compound; space group; theory; remark; result
Sn4PbGe5; R3m; MACE-MPA-0 (machine-learned potential); -; "volume of the conventional unit cell (hexagonal axes) 895.7 Å³; number of atoms in the cell 30"
SrInN; P4/nmm; rev-vdW-DF2; -; "unit cell volume 124.8 Å³; number of atoms in the cell 6"
Co2Cu2In3Al3; Pm; PET-OMat-S (machine-learned potential); -; "unit-cell volume 164.8 Å³; number of formula units Z 1"
thorium oxytelluride; P4/nmm; PBE0; it relaxed far from the starting structure; "unit cell volume 146.0 Å³; number of formula units Z 2"